At the r2SCAN with HSE06 band edges level, an oxygen-site vacancy in Mg6ZrO8 (Fm-3m) (Wyckoff 24e, x = 0.24, y = 0, z = 0) (remark: The perfect crystal gains by a distortion that a defect or a carrier set off in another calculation, so it is probably unstable at 0 K, and these numbers are for the undistorted form) shows an emission width at 300 K (electron capture at charge +2) of 0.73 eV.
According to rVV10, AlGaO2Cl2 (Pmm2) (at the lattice parameters of AlInO2Cl2) has a lowest optical phonon at the zone centre (negative if imaginary) of 89.99 cm⁻¹.
According to r²SCAN, ZnAlON (Pca2_1) (temp. 300 K) has a lattice thermal conductivity (a) of 28 W/(m K), a lattice thermal conductivity (b) of 24 W/(m K) and a lattice thermal conductivity (c) of 33 W/(m K).
At the r2SCAN with spin–orbit coupling level, holes in YScN2 (R-3m) (remark: The undoped crystal's own electrons and holes change the coefficient by 10 μV/K or more up to 10¹⁹ per cm³ at 600 K and up to 10¹⁹ at 900 K, and the second set's often at heavier doping and lower temperature too. Those values, of which some even have their sign reversed, hang on the gap, and on giving electrons and holes the same relaxation time. r2SCAN usually makes a gap too narrow. HSE06 gives these bands a gap of 0.94 eV) shows a Seebeck coefficient at 300 K (doping 1e+18 per cm³) of 479 μV/K, a Seebeck coefficient at 300 K (doping 1e+19 per cm³) of 290 μV/K, a Seebeck coefficient at 300 K (doping 1e+20 per cm³) of 136 μV/K and a Seebeck coefficient at 300 K (doping 1e+21 per cm³) of 38 μV/K.
According to LDA, CaNi2InZn2 (P-3m1) has an elastic constant C33 of 77.79 GPa, an elastic constant C44 of 39.37 GPa, a Poisson's ratio (Hill average) of 0.289, a longitudinal speed of sound in a polycrystal of 4.439 km/s, a transverse speed of sound in a polycrystal of 2.420 km/s and an elastic Debye temperature of 316.4 K.
According to r²SCAN, ScNpTiO6 (P42nm) has a site moments (Np) of 1.81 μB.
At the r²SCAN level, HfNbMnFe (P4mm) shows a mean field temperature of 408 K and a Curie Weiss temperature of 356 K.
According to r²SCAN, Li3Nb2WO6 (P-1) has a volume of 9.4 Å³ per atom.
At the r2SCAN+U level, V(PO4)(OH) (P-1) shows a mean Bader charge (V) of 2.33 e, a mean Bader charge (H) of 0.63 e, a mean Bader charge (P) of 3.90 e and a mean Bader charge (O) of -1.37 e.
At the PBEsol level, GeSi2C3 (Cm) ((001)-plane biaxial strain: +1%) shows a lattice constant a of 10.54 Å, a lattice constant b of 3.161 Å, a lattice constant c of 4.560 Å, a density of 3.994 g/cm³, a mean distance to the nearest neighbour of 1.771 Å and a shortest distance from Si to its first shell of neighbours of 1.923 Å.
According to r2SCAN+rVV10, Fr2Pd3Po4 (Fmmm) has a volume of 35.1 Å³ per atom.
At the r2SCAN with HSE06 band edges level, the Ru–AlN(000-1) interface (remark: this method failed its lab check) shows an electron barrier of 3.12 eV and a hole barrier of 2.49 eV.
At the r²SCAN level, the 121Sb nuclear gamma resonance (NGR) spectrum of AgSb5O13 (Cmcm) shows a mean isomer shift against InSb of 8.21 mm/s.
At the r2SCAN+rVV10 level, GaCl2F (P-1) shows a calculated least direct gap of 3.11 eV.
At the r²SCAN level, BaScInWO6 (F-43m) shows a bulk modulus of 160 GPa.
According to r2SCAN+rVV10 with HSE06 band edges, R3m NiS(11-20) on F-43m ZnTe(110) (remark: this method failed a lab check: a barrier's change between two metals on one substrate) has an electron barrier of 1.48 eV and a hole barrier of 0.56 eV.
At the r²SCAN level, double perovskite Sr2ScTaO6 (P2_1/c) (temp. 300 K) shows a frequency below which heat is carried (50%) of 66 cm-1 and a frequency below which heat is carried (90%) of 289 cm-1.
At the r²SCAN level, Sc3PS2 (Immm) shows a nearest neighbours (Sc–P) of 2.58 Å and a nearest neighbours (Sc–S) of 2.62 Å.
At the r²SCAN level, Ba3Au2Sn7 (Cmmm) shows an interband ε2 (3 eV) of 12 and an interband ε2 (5 eV) of 4.7.
At the r2SCAN with HSE06 band edges level, a substitutional holmium impurity at the calcium site in barium calcium carbonate (BaCa(CO3)2) (P321) (in the growth regime where the defect forms most readily) shows a formation energy with Fermi level at valence band top (charge +1) of -2.69 eV, a formation energy with Fermi level at valence band top (charge 0) of 2.13 eV and a formation energy with Fermi level at valence band top (charge -1) of 5.50 eV.
At the r²SCAN level, V6CrGe (Amm2) shows a resistivity times mean free path along worst axis of 16.2 ×10⁻¹⁶ Ω m².
At the r²SCAN level, Mg2Rh2Ge3 (C2/m) shows a shear modulus of 51.4 GPa, a Young's modulus of 134 GPa, a Poisson ratio of 0.31, a density of 6.74 g/cm³, a hydrostatic bulk modulus of 112 GPa and a universal anisotropy index of 0.61.
According to r2SCAN+rVV10, Sc3In3TiSe8 (R-3m) has a bulk modulus of 40 GPa.
According to WC, a La3Ag2Zn(110) slab (P4/mmm) (d_slab = 7.9 Å) has a density of states within about 0.2 eV of the Fermi level of 1.205 states/eV per atom.
According to r²SCAN, SrAlON (Pca2_1) has an isochoric specific heat at 298 K of 0.513 J/(g K).
According to PBEsol, Y2Ni2GeSi (P-6m2) has a density of states within about 0.2 eV of the Fermi level of 0.907 states/eV per atom, a shear modulus (Hill average) of 48.49 GPa, a Young's modulus (Hill average) of 126.3 GPa, an elastic constant C11 of 214.6 GPa, an elastic constant C12 of 95.05 GPa and an elastic constant C13 of 90.01 GPa.
At the HSE06 level, Hf2TeSe (P-6m2) shows a calculated band gap of 0.00 eV.
At the HSE06 level, Hf3AuCu2 (P4/mmm) shows a volume of 17.9 Å³ per atom.
At the r²SCAN level, Li5PaSe5 (C2/m) shows a hole mass (along b) of 0.66 m_e, a hole mass (at 26° from the normal to the ab plane) of 0.74 m_e and a hole mass (along [10−1]) of 3.0 m_e.
At the r2SCAN+U level, huntite-type lanthanum ferroborate (temp. 300 K) shows a lattice thermal conductivity (a) of 4.1 W/(m K), a lattice thermal conductivity (b) of 4.1 W/(m K) and a lattice thermal conductivity (c) of 4.3 W/(m K).
According to Meep, on r2SCAN+U, NiPtO2 (R-3m) has a wire-grid extinction ratio at 365 nm of 17.3 dB and a wire-grid transmittance at 365 nm of 67 %.
At the r²SCAN level, MgMnCo2 (P4/mmm) shows a quadrupole coupling size (Mn) of 15.7 MHz, a highest NQR line (Mn) of 4.39 MHz, a field gradient Vzz (Co) of -3.01 ×10²¹ V/m², a field gradient's asymmetry (Co) of 0.93, a quadrupole coupling size (Co) of 30.5 MHz and a highest NQR line (Co) of 5.94 MHz.